DFT results

La$_{2}$MnVO$_{6}$ (P2$_{1}$/c)
functional: r2SCAN+U
unit cell volume: 249.8 Å³
number of formula units Z: 2